Computed values

With r2SCAN+rVV10, we obtain for CsCaYCl6 in P312 a VB1–VB2 splitting of 0.00 eV.

Calculations on Hf2(PO4)2(SO4) in Cc with r2SCAN yield a VB1–VB2 splitting of 0.05 eV.

Calculations on PbMg(BO3)2 in R-3 with r2SCAN yield a VB1–VB2 splitting of 0.01 eV.

With r2SCAN, we obtain for Cs3MoReO8 in R3m a VB1–VB2 splitting of 0.00 eV.

With r2SCAN, we obtain for CaHgP2O7 in P-1 a VB1–VB2 splitting of 0.01 eV.

Calculations on CsRbSiTeS2 in C2/m with r2SCAN+rVV10 yield a VB1–VB2 splitting of 0.23 eV.

With r2SCAN+rVV10, we obtain for CsYGeCl6 in P312 a VB1–VB2 splitting of 1.34 eV.

With r2SCAN+rVV10, we obtain for Ba2AuAs in Fm-3m a VB1–VB2 splitting of 0.66 eV.

Calculations on C25H32F6NO2PRu in P1 with r2SCAN+rVV10 yield a VB1–VB2 splitting of 0.02 eV.

Calculations on PdP2 in C2/c with r2SCAN yield a VB1–VB2 splitting of 0.78 eV.

Calculations on KTbSnCl6 in P-31c with r2SCAN+rVV10 yield a VB1–VB2 splitting of 0.00 eV.

Calculations on InGaAl2Br8 in P-3m1 with r2SCAN+rVV10 yield a VB1–VB2 splitting of 0.46 eV.

With r2SCAN+rVV10, we obtain for rhombohedral Sb2Se3 in R-3m a VB1–VB2 splitting of 1.58 eV.

With r2SCAN+rVV10, we obtain for TlCaSeCl in R3m a VB1–VB2 splitting of 0.25 eV.

Calculations on monoclinic HfO2 in P2_1/c with r2SCAN yield a VB1–VB2 splitting of 0.14 eV.

Calculations on C18H14N2O2 in P-1 with r2SCAN+rVV10 yield a VB1–VB2 splitting of 0.04 eV.

With r2SCAN+rVV10, we obtain for Rb2TlMg2Br7 in I4/mmm a VB1–VB2 splitting of 0.00 eV.

Calculations on CdInAlTeSe3 in P1 with r2SCAN+rVV10 yield a VB1–VB2 splitting of 0.19 eV.

With r2SCAN, we obtain for CuSbOSe in Aem2 a VB1–VB2 splitting of 0.62 eV.

With r2SCAN+rVV10, we obtain for C20H12N6O2 in P2_1/c a VB1–VB2 splitting of 0.00 eV.

With r2SCAN+rVV10, we obtain for ordered MoTe1.5S0.5 in P3m1 a VB1–VB2 splitting of 0.65 eV.

With r2SCAN+rVV10, we obtain for YSc2In3Se6 in C2/m a VB1–VB2 splitting of 1.55 eV.

With r2SCAN, we obtain for AlOF in P4_12_12 a VB1–VB2 splitting of 0.22 eV.

With r2SCAN, we obtain for Li2BaPH in Cmcm a VB1–VB2 splitting of 0.06 eV.